formula & symmetry & case & functional & remark & result & measured \\
\hline
HfOS & #198 & - & r2SCAN+rVV10 & - & volume 15.1 Å³/atom & - \\
Pr2O2Te & #139 & tellurium vacancy defect & r2SCAN with HSE06 band edges & further charges may be stable & emission width at 300 K (hole capture at charge +1) 0.38 eV & - \\
La2Pd12P7 & #147 & - & r2SCAN & - & energy of formation -0.78 eV/atom & - \\
Bi2AlSe2BrCl4 & #2 & - & r2SCAN+rVV10 & - & elastic constant (C11) 37.2 GPa; elastic constant (C12) 16.5 GPa; elastic constant (C13) 9.4 GPa; elastic constant (C22) 51.2 GPa; elastic constant (C23) 11.7 GPa; elastic constant (C33) 56.3 GPa & - \\
Ba2NpF8 & #12 & - & r2SCAN shifted to the HSE06 gap & - & refractive index at 589 nm (along b) 1.58; refractive index at 589 nm (at 43° from a) 1.59; refractive index at 589 nm (at 23° from c) 1.59 & - \\
orthorhombic BaZn2As2 & - & - & AMSET without the carriers' screening of phonons (r2SCAN's bands fitted to HSE06's, with spin-orbit coupling) & - & mobility of electrons at 600 K by AMSET 47 cm²/(V s); peak power factor with electrons at 600 K by AMSET 10.5 μW/(cm K²); Seebeck coefficient with 10¹⁹ electrons per cm³ at 600 K by AMSET -296 μV/K; peak figure of merit with electrons at 600 K for an assumed lattice 0.44; mobility of electrons at 600 K by AMSET along the second-best axis 22 cm²/(V s); rate at which polar phonons scatter electrons in the pure crystal at 600 K 105.0 per ps & - \\
Ni2CuGa & #59 & - & r2SCAN & - & permittivity at 633 nm (ε1) -6.0; permittivity at 633 nm (ε2) 15 & - \\
pyrochlore Nd2Zr2O7 & - & - & r2SCAN & 4f levels left out & energy above hull 0.0 meV/atom; density 6.30 g/cm³ & density 6270 kg/m³ \\
BaPdGa3 & Cmcm & - & r2SCAN & - & mean Bader charge (Ba) 1.22 e; mean Bader charge (Pd) -0.85 e; mean Bader charge (Ga) -0.13 e & - \\
In0.125Al0.875As0.5625Sb0.4375–Al0.375In0.625As heterointerface, coherently strained to (110)-oriented InP & - & - & HSE06+SOC & - & electron barrier from the first layer into the second -0.490 eV; hole barrier from the first layer into the second 0.169 eV; theoretical first layer's gap 1.482 eV; theoretical second layer's gap 1.162 eV & - \\
SrPd2Sn2 & #12 & - & r2SCAN & - & absorption of a small sphere in water (400 to 700 nm) 28 μm²/μm³; absorption of a small sphere in water (700 to 1350 nm) 6.6 μm²/μm³ & - \\
La2ScAlS6 & P21/c & - & r2SCAN & without LO-TO splitting & top optical phonon 359 cm-1 & - \\
ordered AgTa0.5Nb2.5O8 & #1 & - & PBEsol & - & static permittivity 31.9 & - \\
Pt2Au4Ga & #139 & - & r2SCAN, from the Fermi surface & - & mean plasma frequency 7.57 eV & - \\
Rb2UO4 & #65 & - & r2SCAN+D4 & - & theoretical band gap 2.24 eV & - \\
Ba4Ir2O9 & P-3m1 & - & r2SCAN & - & mean Bader charge (Ba) 1.58 e; mean Bader charge (Ir) 1.99 e; mean Bader charge (O) -1.14 e & - \\
amorphous Ge0.29As0.41Te0.3 & - & - & r2SCAN+rVV10 & a learned potential made the glass; this method failed its lab check; its conductivities tend to be low & Allen-Feldman thermal conductivity at 300 K 0.159 W/(m K); thermal diffusivity at 300 K 0.115 mm²/s & - \\
Cmcm YGe3(010) on P4/nmm CaHI(001) & - & - & r2SCAN+rVV10 & this method failed a lab check: work of separation & work of separation 0.53 J/m² & - \\
Sr3Te2S & P-3m1 & (10-12) surface, ending in Sr3Te2S over Sr3Te2S, from the bulk band edges & HSE06 & - & surface electron affinity 2.31 eV & - \\
Ca(N3)2 & #70 & phosphorus-on-nitrogen substitution, Wyckoff position 16g (0.12, 0.12, 0.5), in equilibrium with the host's decomposition products & r2SCAN with HSE06 band edges & - & formation energy with Fermi level at valence band top (charge +1) 4.09 eV; formation energy with Fermi level at valence band top (charge 0) 4.94 eV; formation energy with Fermi level at valence band top (charge -1) 7.92 eV; formation energy with Fermi level at valence band top (charge -2) 11.53 eV & - \\
MoGeAs & #129 & - & MACE-MPA-0 (machine-learned potential) & - & elastic constant C44 85.96 GPa; Poisson's ratio (Hill average) 0.359 & - \\
Hf2TiSiC4 & #156 & P3m1-type order, 30% pairs of dissimilar atoms & LDA & doubtful & hole mass (harmonic mean over directions) 2.034 m_e & - \\
Zn4P6N12S & #217 & sulfur antisite on the zinc site & r2SCAN with HSE06 band edges & - & zero phonon line (hole capture at charge -2) 2.92 eV; relaxation energy (hole capture at charge -2) 0.60 eV; mean phonon energy (hole capture at charge -2) 54 meV; lower bound on the Huang Rhys factor (hole capture at charge -2) 11.0; classical barrier to nonradiative capture (hole capture at charge -2) 2.24 eV; emission peak if radiative (hole capture at charge -2) 2.32 eV & - \\
YSc2In3Se6 & #12 & scandium vacancy defect & HSE06 & - & transition level above valence band (0/-1) 0.00 eV; transition level below conduction band (0/-1) 0.73 eV; transition level above valence band (-1/-2) 0.00 eV; transition level below conduction band (-1/-2) 0.73 eV; transition level above valence band (-2/-3) 0.02 eV; transition level below conduction band (-2/-3) 0.71 eV & - \\